NdPt₃Al₂(213̄1) in P6/mmm, hexagonal
functional: r2SCAN
surface energy γ: 1.6 J m-2